Simulation summary

ZrIn3 (space group I4/mmm); DFT-r2SCAN; electron–phonon coupling constant times mean square phonon energy in r2SCAN 49 meV²; ω$_{log}$ (r2SCAN) 12.7 meV; J$_{d}$ (clean limit) 0.00 MA/cm²